DFT results

We ran r2SCAN on Na2PdPtIn4 (space group Amm2) and found that its resistivity–mean free path product along the worst axis is 25.6 ×10⁻¹⁶ Ω m².